Computed values

Within HSE06, a silicon–vacancy defect pair ($\mathrm{Si_{Hf}}$–$\mathrm{V_{Hf}}$) in hafnon (HfO$_{4}$Si) (remark: the host may rearrange around Si_Hf–v_Hf(+1); the host may rearrange around v_Hf(+1)) is found to have an E$_{b}$ for $\mathrm{Si_{Hf}}^{×}$ + $\mathrm{V_{Hf}}^{•}$ ⇌ ($\mathrm{Si_{Hf}}$-$\mathrm{V_{Hf}}$)$^{•}$ (> 0 is attractive) of 1.93 eV.
A fluorine–lithium defect pair ($\mathrm{F_{O}}$–$\mathrm{Li_{Zn}}$) in OZn was studied in HSE06 (remark: a level of Li_Zn(0) may be missing; Li_Zn probably holds its hole too weakly here), where its E$_{b}$ for p-type limit, E$_{F}$ = E$_{v}$ (> 0 is attractive) equals 0.77 eV and its E$_{b}$ for neutral defects (> 0 is attractive) equals 3.30 eV.
A nitrogen–tantalum defect pair ($\mathrm{N_{O}}$–$\mathrm{Ta_{Hf}}$) in monoclinic HfO$_{2}$ was studied in HSE06, where its E$_{b}$ for $\mathrm{N_{O}}^{••}$ + $\mathrm{Ta_{Hf}}^{•}$ ⇌ ($\mathrm{N_{O}}$-$\mathrm{Ta_{Hf}}$)$^{•••}$ (> 0 is attractive) equals -0.31 eV, its E$_{b}$ for $\mathrm{N_{O}}$′ + $\mathrm{Ta_{Hf}}^{•}$ ⇌ ($\mathrm{N_{O}}$-$\mathrm{Ta_{Hf}}$)$^{×}$ (> 0 is attractive) equals 0.60 eV, its E$_{b}$ for $\mathrm{N_{O}}$′ + $\mathrm{Ta_{Hf}}^{×}$ ⇌ ($\mathrm{N_{O}}$-$\mathrm{Ta_{Hf}}$)′ (> 0 is attractive) equals 0.13 eV and its E$_{b}$ for $\mathrm{N_{O}}$′ + $\mathrm{Ta_{Hf}}$′ ⇌ ($\mathrm{N_{O}}$-$\mathrm{Ta_{Hf}}$)′′ (> 0 is attractive) equals -0.21 eV.
Al on Y's site next to interstitial O in cubic Y2O3 [Ia-3] was studied in PBE0, where its E$_{b}$ for $\mathrm{Al_{Y}}^{•}$ + $\mathrm{O_{i}}^{•}$ ⇌ ($\mathrm{Al_{Y}}$-$\mathrm{O_{i}}$)$^{••}$ (> 0 is attractive) equals 1.20 eV, its E$_{b}$ for $\mathrm{Al_{Y}}^{×}$ + $\mathrm{O_{i}}^{×}$ ⇌ ($\mathrm{Al_{Y}}$-$\mathrm{O_{i}}$)$^{×}$ (> 0 is attractive) equals 0.81 eV and its E$_{b}$ for $\mathrm{Al_{Y}}^{×}$ + $\mathrm{O_{i}}$′′ ⇌ ($\mathrm{Al_{Y}}$-$\mathrm{O_{i}}$)′′ (> 0 is attractive) equals 0.19 eV.
Within r2SCAN, a beryllium–nitrogen defect pair ($\mathrm{Be_{B}}$–$\mathrm{N_{B}}$) in h-BN is found to have an E$_{b}$ for $\mathrm{Be_{B}}^{×}$ + $\mathrm{N_{B}}^{•}$ ⇌ ($\mathrm{Be_{B}}$-$\mathrm{N_{B}}$)$^{•}$ (> 0 is attractive) of 2.18 eV, an E$_{b}$ for $\mathrm{Be_{B}}$′ + $\mathrm{N_{B}}^{•}$ ⇌ ($\mathrm{Be_{B}}$-$\mathrm{N_{B}}$)$^{×}$ (> 0 is attractive) of 1.50 eV and an E$_{b}$ for $\mathrm{Be_{B}}$′ + $\mathrm{N_{B}}^{×}$ ⇌ ($\mathrm{Be_{B}}$-$\mathrm{N_{B}}$)′ (> 0 is attractive) of 0.24 eV.
In on Zn's site next to N on Se's site in zinc-blende ZnSe [F-43m] was studied in HSE06, where its E$_{b}$ for p-type limit, E$_{F}$ = E$_{v}$ (> 0 is attractive) equals 0.67 eV, its E$_{b}$ for E$_{F}$ = E$_{v}$ + E$_{g}$/2 (> 0 is attractive) equals 0.67 eV, its E$_{b}$ for n-type limit, E$_{F}$ = E$_{c}$ (> 0 is attractive) equals 0.67 eV and its E$_{b}$ for neutral defects (> 0 is attractive) equals 3.09 eV.
Cd on Ga's site next to Cd on Ga's site in wurtzite GaN [P63mc] was studied in HSE06, where its E$_{b}$ for p-type limit, E$_{F}$ = E$_{v}$ (> 0 is attractive) equals 0.26 eV, its E$_{b}$ for E$_{F}$ = E$_{v}$ + E$_{g}$/2 (> 0 is attractive) equals -0.56 eV, its E$_{b}$ for n-type limit, E$_{F}$ = E$_{c}$ (> 0 is attractive) equals -0.56 eV and its E$_{b}$ for neutral defects (> 0 is attractive) equals 0.21 eV.
A scandium–tantalum defect pair ($\mathrm{Sc_{Zr}}$–$\mathrm{Ta_{Zr}}$) in monoclinic O$_{2}$Zr [P2$_{1}$/c] was studied in HSE06 (remark: the host may rearrange around Sc_Zr(+1)), where its E$_{b}$ for $\mathrm{Sc_{Zr}}^{•}$ + $\mathrm{Ta_{Zr}}^{•}$ ⇌ ($\mathrm{Sc_{Zr}}$-$\mathrm{Ta_{Zr}}$)$^{••}$ (> 0 is attractive) equals -0.02 eV.